Computed values

At the r2SCAN meta-GGA level, monoclinic Fe<sub>2</sub>Ni<sub>2</sub>Pd<sub>3</sub> (space group C2/m) (remark: metallic, and in good metals electrons carry most of the heat) shows a bulk over shear modulus of 2.87, a longitudinal sound speed of 5.20 km/s, a transverse sound speed of 2.54 km/s, a mean sound speed of 2.85 km/s, a Debye temperature of 360 K and a minimum lattice thermal conductivity of 1.0 W/(m K). According to SevenNet-0 (machine-learned potential), a neutral vacancy on the Al sublattice in tetragonal TaIrCoAl (space group P4mm) (pure-element reservoirs, 32-atom supercell) has a formation energy of 2.6 eV. According to r2SCAN meta-GGA, Ti4CN (space group P21/c) has a volume of 13 Å³ per atom. According to r2SCAN + spin-orbit coupling, tetragonal AgGa<sub>5</sub>Se<sub>4</sub>S<sub>4</sub> (space group P-42m) (remark: The undoped crystal's own electrons and holes change the coefficient by 10 μV/K or more up to 10¹⁸ per cm³ at 900 K, and the second set's often at heavier doping and lower temperature too. Those values hang on the gap, and on giving electrons and holes the same relaxation time. r2SCAN usually makes a gap too narrow. HSE06 gives these bands a gap of 1.49 eV) has a undoped Seebeck coefficient with scattering by density of states (600 K) of -757 μV/K and a undoped Seebeck coefficient with scattering by density of states (900 K) of -498 μV/K. According to r2SCAN meta-GGA, monoclinic CuMo<sub>2</sub>SbO<sub>8</sub> (space group C2/c) has a vibrational free energy (50 K) of 66 meV/atom, a vibrational free energy (100 K) of 64 meV/atom, a vibrational free energy (200 K) of 54 meV/atom, a vibrational free energy (298 K) of 36 meV/atom, a vibrational free energy (600 K) of -55 meV/atom and a vibrational free energy (1000 K) of -230 meV/atom. At the HSE06 hybrid DFT level, hexagonal SrCaNI (space group P-6m2) (P3m1 ordering, 0% unlike pairs) shows an energy relative to the P63mc order of 0.795 meV/atom. According to Boltzmann equation in r2SCAN, rhombohedral ZnGaAsS (space group R3m) has a share of the lattice thermal conductivity that is tunnelling between modes at 300 K by the Boltzmann equation in r2SCAN of 0.54 %, a ratio of the best direction's lattice thermal conductivity to the worst's at 300 K by the Boltzmann equation in r2SCAN of 1.02, a lattice thermal conductivity in its worst direction at 300 K by the Boltzmann equation in r2SCAN of 19.97 W/(m K), a mean width of the phonons, as a share of their frequency, at 300 K by the Boltzmann equation in r2SCAN of 1.43 % and a mean lattice thermal conductivity in r2SCAN at 300 K of 20.3 W/(m K). According to r2SCAN meta-GGA, orthorhombic BeGeAsP (space group I2<sub>1</sub>2<sub>1</sub>2<sub>1</sub>) has a largest Pockels coefficient of 1.38 pm/V, a largest n3r of 45.8 pm/V and a largest n3r over the permittivity along the field of 3.99 pm/V.